Calculated properties

According to PET-OMAD-S+D3(BJ) (machine-learned potential), CsPbCl2Br in P4/mmm has a unit cell volume of 178.7 Å³ and a number of formula units Z of 1. At the PET-MAD-S 1.6 (machine-learned potential) level, Hf3ZrO8 in Amm2 shows a unit cell volume (24 atoms) of 267.9 Å³. According to r²SCAN, hexagonal Al$_2$Zn$_2$CaGe$_2$ in P$\bar{6}$m2, no. 187 has a unit cell volume of 287.1 Å³, a number of atoms in the cell of 14 and a volume per atom of 20.51 Å³. According to r²SCAN, monoclinic AlGaCs$_2$Se$_4$ in C2, no. 5 has a unit cell volume of 558.6 Å³ and a number of formula units Z of 2. At the GGA-PBE level, tetragonal Ga$_2$AsSb in P$\bar{4}$m2, no. 115 shows a unit cell volume (4 atoms) of 87.03 Å³. At the r²SCAN level, rhombohedral Ni$_9$Mg$_2$Sc in R$\bar{3}$m, no. 166 shows a unit cell volume (hexagonal axes, 36 atoms) of 454.0 Å³. At the GGA-PBEsol level, BiSc3In2N6 in P3m1 shows a unit cell volume (12 atoms) of 149.4 Å³. At the HSE06+D3 level, tetragonal AgInTe$_2$ (silver indium ditelluride) in I$\bar{4}$2d, no. 122 shows a unit cell volume (Z = 4) of 517.3 Å³. According to r²SCAN, PaNiSn in F-43m has a unit cell volume (Z = 4) of 262.2 Å³. At the GGA-PBE level, monoclinic Al$_2$Sc$_3$YN$_6$ in C2, no. 5 shows a unit cell volume (Z = 2) of 267.9 Å³ and a volume per atom of 11.16 Å³. According to r²SCAN+D3(BJ), tetragonal WMo$_3$S$_{12}$ in P4, no. 75 has a unit cell volume (16 atoms) of 379.3 Å³ and a volume per atom of 23.71 Å³. At the rev-vdW-DF2 level, hexagonal TaBiTe$_4$ in P$\bar{6}$m2, no. 187 shows a unit cell volume (Z = 1) of 180.0 Å³. According to r²SCAN, orthorhombic Ga$_3$PtLa$_2$ in Fmmm, no. 69 has a unit cell volume (48 atoms) of 1127 Å³. At the GGA-PBEsol level, monoclinic Cu$_3$AsS$_4$ in Pc, no. 7 (remark: doubtful: it relaxed to a cell whose proportions differ from the given one's by over 8%) shows a unit cell volume (Z = 2) of 279.5 Å³. According to HSE, Sr3Sc2O5Cl2 in I4mm has a unit cell volume of 451.0 Å³ and a number of formula units Z of 2. According to EAM (force field), θ-CuAl$_2$ in I4/mcm, no. 140 has a unit cell volume of 176.6 Å³, a number of atoms in the cell of 12 and a volume per atom of 14.72 Å³. At the MACE-MPA-0 (machine-learned potential) level, orthorhombic Au$_2$BaP$_4$ in Fddd, no. 70 shows a unit cell volume (56 atoms) of 1320 Å³. At the BEEF-vdW level, tetragonal Al$_4$ZnRh in I4$_1$/amd, no. 141 shows a unit cell volume of 420.2 Å³, a number of formula units Z of 4 and a volume per atom of 17.51 Å³. At the vdW-DF-C09 level, cubic Ru$_3$V in Pm$\bar{3}$m, no. 221 shows a unit cell volume of 53.47 Å³ and a number of atoms in the cell of 4. At the r²SCAN+rVV10 level, monoclinic HgPbCa$_2$Cl$_8$ in P2/m, no. 10 shows a unit cell volume of 334.6 Å³ and a number of atoms in the cell of 12. At the GGA-PBE level, tetragonal Ti$_2$PbBaO$_6$ in P4/mmm, no. 123 shows a unit cell volume of 128.1 Å³ and a number of formula units Z of 1. At the r²SCAN level, trigonal GaIn$_3$Sb$_2$As$_6$ in P3m1, no. 156 shows a unit cell volume of 344.4 Å³ and a number of atoms in the cell of 12. At the GGA-PBEsol level, rock-salt YN in Fm-3m shows a unit cell volume of 114.4 Å³ and a number of atoms in the cell of 8. According to r²SCAN+rVV10, RbBi2CuBr8 in P-1 has a unit cell volume of 418.6 Å³, a number of formula units Z of 1 and a volume per atom of 34.88 Å³.